DFT-PBEsol predicts that spinel Cr2ZnS4 [Fd-3m] has a volume of the conventional unit cell of 964.3 Å³, a number of formula units Z of 8 and a volume per atom of 17.22 Å³.

vdW-DF-cx gives CuSr2O3 [Immm] a volume of the conventional unit cell of 171.7 Å³ and a number of atoms in the cell of 12.

SCAN predicts that AlGaSb2 [P-4m2] has a volume of the conventional unit cell of 116.2 Å³ and a number of formula units Z of 1.

SG4 gives In3Hf [Fmmm] a volume of the conventional unit cell of 344.8 Å³ and a number of atoms in the cell of 16.

r²SCAN+D3(BJ) gives TaW2SnS8 [P3m1] a volume of the conventional unit cell of 232.2 Å³ and a number of atoms in the cell of 12.

DFT-r2SCAN gives Au2Pt3Ca5 [Cmcm] a volume of the conventional unit cell (40 atoms) of 946.4 Å³.

DFT-r2SCAN gives Yb2Bi [P63/mmc] a volume of the conventional unit cell of 177.8 Å³ and a number of formula units Z of 2.

DFT-r2SCAN gives Sn4AuIr3La2 [P-4m2] a volume of the conventional unit cell (Z = 1) of 225.5 Å³.